Simulation summary

Formula & Symmetry & Theory & Volume of the conventional unit cell [Å³] & Number of atoms in the cell \\
\hline
CsNO$_2$ & No. 8 & PBEsol & 190.1 & 8 \\